Calculated properties

Ti₆TaIr₅ in Immm by r²SCAN => energy above hull 19 meV/atom, cohesive energy 6.81 eV/atom, states at Fermi level 0.45 per eV per atom, unenhanced Sommerfeld coefficient 12.8 mJ/(mol K²), density 13.11 g/cm³, formation energy with spin-orbit coupling -0.831 eV/atom
Ba2Mg6Al3 in P-62m by r²SCAN => energy above hull 99 meV/atom, cohesive energy 2.34 eV/atom, states at Fermi level 0.67 per eV per atom, unenhanced Sommerfeld coefficient 17.4 mJ/(mol K²), density 2.61 g/cm³
Pr₇C₃Br₁₀ in P1̄ by r2SCAN+rVV10 => energy above hull 0.0 meV/atom, states at Fermi level 0.14 per eV per atom, unenhanced Sommerfeld coefficient 6.6 mJ/(mol K²), density 5.18 g/cm³
LaAg₄Al in Cmmm by r²SCAN => energy above hull 7 meV/atom, cohesive energy 3.44 eV/atom, states at Fermi level 0.44 per eV per atom, unenhanced Sommerfeld coefficient 6.18 mJ/(mol K²), density 8.01 g/cm³
Mo₃Cr₄ in I4/mmm by r²SCAN => energy above hull 152 meV/atom, cohesive energy 4.25 eV/atom, states at Fermi level 0.25 per eV per atom, unenhanced Sommerfeld coefficient 4.06 mJ/(mol K²), density 8.38 g/cm³
ScZrIr₂ in P4/mmm by r²SCAN => energy above hull 49 meV/atom, cohesive energy 6.99 eV/atom, states at Fermi level 0.52 per eV per atom, unenhanced Sommerfeld coefficient 4.92 mJ/(mol K²), density 12.57 g/cm³, formation energy with spin-orbit coupling -0.983 eV/atom
La₄PdAu₃ in Pmm2 by r²SCAN => energy above hull 4 meV/atom, cohesive energy 4.64 eV/atom, states at Fermi level 0.81 per eV per atom, unenhanced Sommerfeld coefficient 15.28 mJ/(mol K²), density 9.56 g/cm³, formation energy with spin-orbit coupling -0.905 eV/atom
SrPt₂GaSi in P4/nmm by r²SCAN => energy above hull 35 meV/atom, cohesive energy 5.07 eV/atom, states at Fermi level 0.54 per eV per atom, unenhanced Sommerfeld coefficient 6.40 mJ/(mol K²), density 10.04 g/cm³, formation energy with spin-orbit coupling -0.922 eV/atom